Crystal  Space group  Method  Result
Ag2CuAsO4  P1  DFT-PBEsol  volume of the unit cell (Z = 1) 105.8 Å³
Fe-Pd-Pt compound Fe4Pd3Pt  C222  EAM (force field)  volume of the unit cell (Z = 2) 209.8 Å³
SrLaAgSTe2  Cmcm  PET-MAD-S 1.6+D3(BJ) (machine-learned potential)  volume of the unit cell (24 atoms) 695.9 Å³; volume per atom 28.99 Å³
SiGe  Pnnm  DFT (r2SCAN)  volume of the unit cell 170.6 Å³; number of formula units Z 4; volume per atom 21.33 Å³
Ag-Au-In compound Ag5Au2In  Pbam  DFT (r2SCAN)  volume of the unit cell (Z = 2) 285.3 Å³
actinium gold oxide Ac4AuO7  C2/m  DFT (r2SCAN)  volume of the unit cell 417.8 Å³; number of formula units Z 2; volume per atom 17.41 Å³
lithium magnesium copper phosphide LiMgCu2P2  P-3m1  DFT-PBE  volume of the unit cell (6 atoms) 85.80 Å³
potassium lithium beryllium phosphide KLiBe2P2  P-3m1  PET-MAD-S 1.6 (machine-learned potential)  volume of the unit cell 103.7 Å³; number of formula units Z 1
Ni4SiGe3  Pmn21  DFT (LDA)  volume of the unit cell (16 atoms) 199.0 Å³
Sr2SbSnP  P21/m  DFT-PBEsol  volume of the unit cell 323.5 Å³; number of atoms in the cell 10
cotunnite-type CaH2  -  DFT (r2SCAN)  volume of the unit cell 142.1 Å³; number of formula units Z 4; volume per atom 11.84 Å³
Si4BC4P  P3m1  DFT (r2SCAN)  volume of the unit cell 106.8 Å³; number of formula units Z 1
Li-La compound Li3La  Pm-3m  DFT-PBEsol  volume of the unit cell 104.8 Å³; number of atoms in the cell 4; volume per atom 26.21 Å³
MgPbSSe  Cm  DFT-PBE  volume of the unit cell (Z = 2) 190.8 Å³; volume per atom 23.86 Å³
Y2Sb4O8BrCl  I4/mmm  TPSS  volume of the unit cell 508.4 Å³; number of formula units Z 2
Ga5AsSe4  Immm  hybrid DFT (HSE06)  volume of the unit cell 400.4 Å³; number of formula units Z 2